Calculated properties

Ca2B2O5 (space group P21/c) was studied in DFT (r2SCAN), where its hole mass (along b) equals 4.8 m_e and its hole mass (along a) equals 9.6 m_e.
Sr5Au2O8 (space group I4/mmm) was studied in DFT (r2SCAN), where its hole mass (in the ab plane) equals 1.4 m_e and its hole mass (along c) equals 3.4 m_e.
Within r²SCAN+rVV10, AuGaSe2 (space group P42/m) is found to have a hole mass (in the ab plane) of 1.0 m_e and a hole mass (along c) of 0.44 m_e.
Within r²SCAN+U, TaVO4 (space group C2/m) is found to have a hole mass (along c) of 9.2 m_e, a hole mass (along b) of 21 m_e and a hole mass (normal to the bc plane) of 49 m_e.
Within r²SCAN+rVV10, C14H10N2O5Zn (space group P2/c) is found to have a hole mass (along c) of 24 m_e and a hole mass (along b) of 43 m_e.
La6MgGe2S14 (space group P3) was studied in DFT (r2SCAN), where its hole mass (in the ab plane) equals 1.9 m_e and its hole mass (along c) equals 0.38 m_e.
Rb2SrCeBr8 (space group P2/m) was studied in r²SCAN+rVV10, where its hole mass (at 6° from the normal to the ab plane) equals 10 m_e.
vanadia (space group Fdd2) was studied in DFT (r2SCAN), where its hole mass (along c) equals 7.5 m_e, its hole mass (along a) equals 10 m_e and its hole mass (along b) equals 28 m_e.
Within r²SCAN+rVV10, Li2YNpCl8 (space group P2/m) is found to have a hole mass (along [101]) of 1.9 m_e.
Within DFT (r2SCAN), Rb3InSi5O12(OH)2 (space group Cc) is found to have a hole mass (at 6° from the normal to the ab plane) of 11 m_e, a hole mass (at 6° from a) of 33 m_e and a hole mass (along b) of 37 m_e.
Within r²SCAN+rVV10, C3H2K2O5 (space group P21/c) is found to have a hole mass (along b) of 17 m_e and a hole mass (at 3° from the normal to the bc plane) of 31 m_e.
Cs2BaNb2O7 (space group C2/m) was studied in DFT (r2SCAN), where its hole mass (along a) equals 2.2 m_e and its hole mass (along b) equals 2.4 m_e.
Within r²SCAN+rVV10, NaSr2LaS4 (space group P2/m) is found to have a hole mass (at 4° from [101]) of 0.99 m_e, a hole mass (along b) of 1.6 m_e and a hole mass (at 4° from [10−1]) of 2.7 m_e.
Within r²SCAN+rVV10, KSnAs (space group P63mc) is found to have a hole mass (in the ab plane) of 1.8 m_e and a hole mass (along c) of 0.16 m_e.
Within DFT (r2SCAN), K2GeTeO6 (space group R3) is found to have a hole mass (in the ab plane) of 7.2 m_e and a hole mass (along c) of 38 m_e.
Within DFT (r2SCAN), orthorhombic lanthanum indium oxide is found to have a hole mass (along a) of 0.73 m_e, a hole mass (along c) of 1.5 m_e and a hole mass (along b) of 6.0 m_e.